Calculated properties

monoclinic Fe9Ge (C2/m, No. 12) / r²SCAN / shear modulus μ: 81.8 GPa / Young's modulus E: 212 GPa / transverse contraction ratio: 0.30 / calculated density: 8.09 g/cm3 / bulk modulus under hydrostatic loading: 174 GPa / elastic anisotropy index Aᵁ: 1.4; vs experiment: Fe0.9Ge0.1 (α solid solution, Im-3m): density = 7.97 g/cm³ (heat treated at 1000 C)
cubic AlMnRuV (F-43m, No. 216) / r²SCAN / R(450 nm): 53 % / R(550 nm): 57 % / R(633 nm): 58 % / R(650 nm): 57 %
monoclinic HfPd3Si4 (Pm, No. 6) / SOGGA (remark: doubtful: it includes the strain energy of another functional's geometry) / ΔH_f: -0.53 eV per atom
orthorhombic Ge4Sc5 (Pnma, No. 62), non-spin-polarized / r²SCAN / atomic volume: 19.8 Å^3/atom
orthorhombic Au2Sc5Si2 (Cmce, No. 64) / r²SCAN / plasma frequency ω_p: 2.47 eV / RMS Fermi velocity: 2.54 ×10⁵ m/s / bulk resistivity × electron mean free path: 23.0 ×10⁻¹⁶ Ω m² / smallest intraband plasma frequency: 1.47 eV / largest intraband plasma frequency: 3.09 eV / ρλ along the most favorable axis: 15.0 ×10⁻¹⁶ Ω m²
tetragonal YSi2(001) with a monoclinic CuAl(001) overlayer / r²SCAN+rVV10 / ideal work of separation: 3.25 J/m^2 / shortest interfacial contact distance: 2.31 Å / Φ(CuAl) − Φ(YSi2): -0.0243 eV
monoclinic AgAuRh8 (P2/m, No. 10) / PBEsol (remark: without LO-TO splitting) / maximum zone-center phonon frequency (no LO-TO splitting): 245 cm⁻¹
tetragonal GeO6Tc2(001) surface (P4_2/mnm, No. 136) / r²SCAN / surface energy: 1.76 J/m^2
antiperovskite Ca3BiN (Pm-3m), interstitial Ca / HSE06 (remark: further charges may be stable) / ε(1+/2+) − E_v: 1.02 eV / E_c − ε(1+/2+): 0.03 eV / ε(0/1+) − E_v: 1.05 eV / E_c − ε(0/1+): 0.00 eV
tetragonal hafnium titanate (I4_1md, No. 109) / r²SCAN / electron Fröhlich coupling constant: 4.59 / e⁻ polaron binding energy: 389 meV / Fröhlich coupling constant α for holes: 3.38 / hole-polaron binding energy E_b: 281 meV / polaron-renormalised hole mass: 4.4 m_e / average longitudinal optical (LO) phonon energy: 79 meV
orthorhombic Si2Ta3Ti (Fmm2, No. 42), (001)-plane biaxial strain: +1.5% / PET-OMat-S (machine-learned potential) / strain energy per atom: 7.689 meV atom⁻¹ / average in-plane normal stress (+ tensile, − compressive): 5.012 GPa
TiNb2Mo (F-43m), (110) surface, 6.8 Å film / r²SCAN / average DOS within approximately ±0.2 eV of the Fermi level: 1.330 states/eV per atom
AgNb3O8 (Ibam), electrons / HSE06 with spin–orbit coupling / Seebeck coefficient S at T = 900 K and doping concentration 1e+18 cm⁻³: -724 μV K⁻¹ / Seebeck coefficient S at T = 900 K and doping concentration 1e+19 cm⁻³: -526 μV K⁻¹ / Seebeck coefficient S at T = 900 K and doping concentration 1e+20 cm⁻³: -328 μV K⁻¹ / Seebeck coefficient S at T = 900 K and doping concentration 1e+21 cm⁻³: -136 μV K⁻¹
orthorhombic Cl3Cs2O3Re (Pnma, No. 62) / r²SCAN+rVV10 / energy offset between the first and second valence bands: 0.00 eV
monoclinic CrGdO6V (Cc, No. 9) / r²SCAN+U / 3d orbital population per V atom (occupied states): 2.8 / DOS-weighted average of E − E_VBM over occupied V 3d states: -4.38 eV / 2p orbital population per O atom (occupied states): 4.8 / DOS-weighted average of E − E_VBM over occupied O 2p states: -3.18 eV
cubic InLaNi4 (F-43m, No. 216) / MACE-MPA-0 (machine-learned potential) / lowest zone-centre optic mode frequency (negative when imaginary): 97.19 cm⁻¹
monoclinic Cl5MnPbRb (C2/c, No. 15) / r²SCAN+U+rVV10 / energy above the convex hull: 86 meV atom⁻¹ / calculated density: 3.41 g/cm3 / formation energy per atom including spin-orbit coupling: -1.604 eV per atom
rhombohedral BaPt3 (R-3m, No. 166) / r²SCAN / atomic volume: 24.6 Å^3/atom
tetragonal AuLaMgSi2 (I-4m2, No. 119) / r²SCAN / atomic volume: 20.0 Å^3/atom
Ni2PtCu5 (I4/mmm) / r²SCAN / J_s: 0.061 T / spin polarization at the Fermi level: -37 %
alpha-gallium nitride, Sc at the Ga position next to a native Ga interstitial / r²SCAN (remark: Sc_Ga–Ga_i(+3) has rearranged away from the named sites) / metastable ε(2+/3+) − E_v: 2.02 eV
monoclinic AlBiSe (P2_1/m, No. 11), T = 600 K / r²SCAN+rVV10 / κ_L along a in a single 100 nm grain: 0.29 W/(m K) / phonon thermal conductivity in the b direction inside one 100 nm grain: 2.4 W/(m K) / κ_L along c in a single 100 nm grain: 0.73 W/(m K)
hexagonal FeGa3Ta2 (P6_3/mmc, No. 194) / r²SCAN / average Bader volume of Ta: 16.4 Å^3 / average Bader volume of Fe: 12.9 Å^3 / average Bader volume of Ga: 14.0 Å^3
CaTiSiO5 (C2/c), Al on Si's site, in the growth that favours it most / r²SCAN with HSE06 band edges / defect formation energy at the valence band maximum (q = -1): 2.89 eV